At the r²SCAN level, triclinic Li4 O7 Ta2 [#2] shows a cell volume of 267.5 Å³ and a number of atoms in the cell of 26.
At the r²SCANh level, orthorhombic Fe2 O4 Si1 [#62] shows a unit-cell volume of 303.8 Å³ and a number of atoms in the cell of 28.
At the SevenNet-l3i5 (machine-learned potential) level, monoclinic AlNbO4 [C2/m] shows a unit-cell volume of 293.6 Å³ and a number of atoms in the cell of 24.
At the PBE level, monoclinic O6 Si2 Zr1 [#5] shows a unit-cell volume of 285.0 Å³ and a number of atoms in the cell of 18.
According to LDA, orthorhombic Pb1 Se1 [#63] has a unit-cell volume of 214.1 Å³ and a number of atoms in the cell of 8.
According to r²SCAN, tetragonal Cu1 Ni1 Si2 [#115] has a unit cell volume of 157.6 Å³, a number of formula units Z of 3 and a volume per atom of 13.13 Å³.
According to r²SCAN+rVV10, β-AgAlO<sub>2</sub> has a unit-cell volume (Z = 4) of 201.3 Å³.
According to HSE06, T-La<sub>2</sub>CuO<sub>4</sub> [#139] has a cell volume V (14 atoms) of 188.0 Å³.
According to r²SCAN, rhombohedral Al3 Lu2 Pt1 [#166] has a cell volume V (hexagonal axes, 18 atoms) of 330.1 Å³.
At the r²SCAN level, tetragonal Cr2 Ni3 [#139] shows a cell volume V of 106.5 Å³, a number of atoms in the cell of 10 and a volume per atom of 10.65 Å³.
At the GFN1-xTB (tight binding) level, monoclinic Bi3 Sb1 Te6 [#6] shows a unit cell volume of 302.9 Å³, a number of formula units Z of 1 and a volume per atom of 30.29 Å³.
At the r²SCAN level, Na3Mn2TaSe6 [C2/m] shows a cell volume V of 533.8 Å³, a number of formula units Z of 2 and a volume per atom of 22.24 Å³.
At the r²SCAN level, hexagonal Ge2 Si1 Ti3 Zr3 [#189] shows a unit cell volume (9 atoms) of 161.5 Å³.
According to PBEsol, hexagonal Ge1 Ni3 Pd3 Si2 [#174] has a cell volume V of 113.3 Å³, a number of formula units Z of 1 and a volume per atom of 12.59 Å³.
According to MACE-MPA-0 (machine-learned potential), LiMgLa2Rh2Si4 [C222] has a volume of the conventional unit cell (Z = 2) of 369.5 Å³ and a volume per atom of 18.48 Å³.
At the MACE-MPA-0 (machine-learned potential) level, orthorhombic K2 O2 Sn1 [#71] shows a cell volume V (Z = 2) of 219.8 Å³ and a volume per atom of 21.98 Å³.